Simulation summary

Crystal	Space group	Method	Result
Sr$_2$PbI$_6$	C2/m	r2SCAN+rVV10	average atomic basin volume of strontium from Bader analysis 20.4 Å³; average atomic basin volume of lead from Bader analysis 27.0 Å³; average atomic basin volume of iodine from Bader analysis 54.3 Å³
K$_2$BaNp$_2$S$_7$	I4/mmm	r2SCAN+rVV10	average atomic basin volume of potassium from Bader analysis 23.2 Å³; average atomic basin volume of barium from Bader analysis 28.0 Å³; average atomic basin volume of neptunium from Bader analysis 17.7 Å³; average atomic basin volume of sulfur from Bader analysis 33.1 Å³